Computed values

According to PBE, Cs$_2$SrPt$_2$ (Ibam) has a unit cell volume (20 atoms) of 852.6 Å³.
At the PET-OMat-S (machine-learned potential) level, WMo$_5$N$_6$ (P$\bar{3}$m1) shows a volume of the conventional unit cell of 120.9 Å³ and a number of formula units Z of 1.
According to WC, Fe3Ge (Fm-3m) has a cell volume V of 177.9 Å³ and a number of atoms in the cell of 16.
At the r2SCAN+rVV10 level, YCs$_2$BiSeS$_3$ (Pm) shows a cell volume (8 atoms) of 241.9 Å³.
According to r2SCAN, NiIrF6 (P-31c) has a unit cell volume (16 atoms) of 187.8 Å³.
According to HISS+SOC, Ca$_3$MgPAsI$_2$ (Pm) has a unit-cell volume (8 atoms) of 236.7 Å³.
At the PET-OMat-S (machine-learned potential) level, LaAu3Al3 (Pmmn) shows a conventional cell volume of 276.6 Å³ and a number of atoms in the cell of 14.
At the r2SCAN+D3(BJ)-ATM level, NaNbO$_3$ (R3m) shows a unit cell volume (hexagonal axes) of 185.6 Å³, a number of formula units Z of 3 and a volume per atom of 12.37 Å³.
At the HSE06 level, KLaSiS4 (P21) shows a unit cell volume (Z = 2) of 374.5 Å³ and a volume per atom of 26.75 Å³.
According to PBE, Ca$_2$Au$_3$ (Cmcm) has a cell volume of 492.8 Å³ and a number of atoms in the cell of 20.
At the r2SCAN level, AlBC (P$\bar{6}$m2) shows a cell volume V of 28.61 Å³, a number of formula units Z of 1 and a volume per atom of 9.536 Å³.
At the PBEsol level, BaNbS$_3$ (Pm$\bar{3}$m) shows a unit cell volume (5 atoms) of 112.2 Å³ and a volume per atom of 22.43 Å³.
According to HSE06, cubic K$_2$SiF$_6$ has a unit cell volume of 550.4 Å³, a number of atoms in the cell of 36 and a volume per atom of 15.29 Å³.
At the PET-OMat-S (machine-learned potential) level, Be$_3$Zn$_3$S$_4$Te$_2$ (P3m1) shows a unit cell volume (12 atoms) of 240.7 Å³.
At the r2SCAN+U level, NaTl$_2$PuCl$_6$ (P2$_1$/c) shows a cell volume V (20 atoms) of 596.4 Å³.
According to r2SCAN, Ga$_3$N$_2$As (P3m1) has a cell volume (6 atoms) of 88.60 Å³.
According to r2SCAN+rVV10+SOC, SrGa$_3$Al (I4mm) has a conventional cell volume of 210.0 Å³, a number of atoms in the cell of 10 and a volume per atom of 21.00 Å³.
According to r2SCAN, Zr$_2$RuPd$_2$ (I4/mmm) has a volume of the conventional unit cell (10 atoms) of 172.4 Å³ and a volume per atom of 17.24 Å³.
According to r2SCAN+rVV10, Ge$_2$TeS$_6$ (C222$_1$) has a unit cell volume of 1004 Å³, a number of formula units Z of 4 and a volume per atom of 27.88 Å³.
According to r2SCAN, L12 Ni$_3$Si has a conventional cell volume (4 atoms) of 41.60 Å³ and a volume per atom of 10.40 Å³.
At the rev-vdW-DF2 level, TlCl$_2$ (I4$_1$/a) shows a cell volume V of 757.0 Å³ and a number of atoms in the cell of 24.
At the PBEsol level, Sn$_2$HfGeAs$_4$ (Cm) shows a cell volume (Z = 2) of 447.3 Å³.
According to r2SCAN+SOC, Cu4SnBi (F-43m) has a volume of the unit cell of 390.1 Å³ and a number of atoms in the cell of 24.
At the r2SCAN level, Ir$_5$Si$_3$ (R$\bar{3}$m) shows a unit cell volume (hexagonal axes) of 344.2 Å³, a number of atoms in the cell of 24 and a volume per atom of 14.34 Å³.